Simulation summary

Calculations on HgCd3As2I3 (Pa-3) (element: Hg) with r2SCAN, harmonic yield a r2SCAN first phonon gap ω_top/ω_bottom (no gap = 1) of 1.05, a zero-point vibrational energy (ZPVE) from the r2SCAN meta-GGA of 17.6 meV atom⁻¹, a r2SCAN vibrational entropy at 298 K of 465.3 J/(mol K), a r2SCAN Hg-projected mean phonon frequency ⟨ω⟩ of 48 cm^-1 and a r²SCAN average force constant of mercury of 58 N/m.